crystal & space group & theory & remark & result \\
\hline
SrGa4O7 & C2/c & r2SCAN & - & unit cell volume (Z = 4) 683.1 Å³ \\
MoVN$_2$ & No. 187 & SevenNet-l3i5 (machine-learned potential) & - & unit cell volume 37.27 Å³; number of formula units Z 1 \\
RbPbCl3 & Pnma & r2SCAN+rVV10 & - & unit cell volume (20 atoms) 602.8 Å³ \\
GeH2ClI & Pna21 & SevenNet-0+D3(BJ) (machine-learned potential) & - & unit cell volume (Z = 8) 1030 Å³; volume per atom 25.76 Å³ \\
Sr$_2$Hg & No. 62 & r2SCAN & - & unit cell volume (Z = 4) 460.1 Å³ \\
ZrIrSi & P-62m & PBEsol & - & unit cell volume (Z = 3) 141.4 Å³ \\
COTe & No. 160 & SevenNet-l3i5+D3(BJ) (machine-learned potential) & - & unit cell volume (hexagonal axes) 238.4 Å³; number of atoms in the cell 9 \\
Hf$_2$Zr$_2$Pt$_3$Au & No. 38 & PET-MAD-S 1.6 (machine-learned potential) & - & unit cell volume (Z = 2) 307.9 Å³; volume per atom 19.24 Å³ \\
chalcopyrite CuAlS2 & I-42d & SevenNet-l3i5 (machine-learned potential) & - & unit cell volume (16 atoms) 299.5 Å³ \\
ScBiS$_2$ & No. 1 & PET-MAD-S 1.6 (machine-learned potential) & doubtful & unit cell volume 206.1 Å³; number of atoms in the cell 8 \\
Na$_2$LiVH$_6$ & No. 225 & PBEsol & - & unit cell volume 402.7 Å³; number of formula units Z 4 \\
YSn & No. 63 & r2SCAN & - & unit cell volume 220.3 Å³; number of atoms in the cell 8 \\
TaV$_2$ Laves phase & No. 227 & PET-OMAD-S (machine-learned potential) & - & unit cell volume 350.1 Å³; number of atoms in the cell 24 \\
Cr$_5$ReB$_3$ & No. 46 & r2SCAN & - & unit cell volume (Z = 4) 350.3 Å³ \\
MgB$_2$C$_2$ & No. 58 & LDA & - & unit cell volume 90.42 Å³; number of atoms in the cell 10; volume per atom 9.042 Å³ \\
Gd2Si2B3 & Immm & PBE & - & unit cell volume 432.3 Å³; number of atoms in the cell 28 \\
GeZrO$_3$ & No. 99 & MACE-MPA-0 (machine-learned potential) & - & unit cell volume 73.24 Å³; number of atoms in the cell 5 \\
Ca$_2$CuIn & No. 123 & r2SCAN-L & - & unit cell volume 100.6 Å³; number of atoms in the cell 4 \\
Be$_2$Hg$_3$SSe$_4$ & No. 119 & PBEsol & - & unit cell volume (Z = 2) 458.2 Å³ \\
NaAg2PS4 & P-421m & MACE-MPA-0+D3(BJ) (machine-learned potential) & - & unit cell volume 355.8 Å³; number of atoms in the cell 16 \\
Li3Sb & Fm-3m & PET-OMat-S+D3(BJ) (machine-learned potential) & - & unit cell volume 256.7 Å³; number of formula units Z 4 \\
Li$_4$MoFe$_3$P$_4$ & No. 38 & SevenNet-l3i5 (machine-learned potential) & - & unit cell volume 340.4 Å³; number of atoms in the cell 24 \\
Li7Sn & R-3m & PBE & - & unit cell volume (hexagonal axes) 895.2 Å³; number of atoms in the cell 48 \\
Ta$_4$RhIn & No. 97 & SOGGA11 & - & unit cell volume (12 atoms) 224.7 Å³ \\
ScSiSe & P4/nmm & PBEsol & - & unit cell volume (6 atoms) 108.2 Å³ \\
Pd$_2$B & No. 58 & r2SCAN & - & unit cell volume (6 atoms) 76.08 Å³ \\
InGaBP$_3$ & No. 186 & PBEsol & - & unit cell volume (Z = 2) 224.5 Å³ \\
MgHfTa$_2$O$_8$ & No. 3 & r2SCAN & - & unit cell volume 138.7 Å³; number of formula units Z 1; volume per atom 11.56 Å³ \\
ZrTi$_2$N & No. 65 & r2SCAN & - & unit cell volume 121.1 Å³; number of formula units Z 2; volume per atom 15.14 Å³ \\
ZrVN & No. 129 & r2SCAN & - & unit cell volume 76.50 Å³; number of atoms in the cell 6 \\
SrCaW$_2$S$_6$ & No. 123 & PET-OMAD-S (machine-learned potential) & - & unit cell volume 206.6 Å³; number of formula units Z 1 \\
KHfTi2O6 & P21 & r2SCAN+U & - & unit cell volume (20 atoms) 228.0 Å³; volume per atom 11.40 Å³ \\